DFT results

With r2SCAN + SOC, we obtain for conduction electrons in Cu2InAlSe2S2 (#1) (remark: The undoped crystal's own electrons and holes change the coefficient by 10 μV/K or more up to 10¹⁸ per cm³ at 900 K, and the second set's often at heavier doping and lower temperature too. Those values hang on the gap, and on giving electrons and holes the same relaxation time. r2SCAN usually makes a gap too narrow. HSE06 gives these bands a gap of 1.71 eV) a Seebeck coefficient at room temperature and a carrier concentration of 1e+18 cm⁻³ of -261 μV/K, a Seebeck coefficient at room temperature and a carrier concentration of 1e+19 cm⁻³ of -100 μV/K and a Seebeck coefficient at room temperature and a carrier concentration of 1e+20 cm⁻³ of -28 μV/K.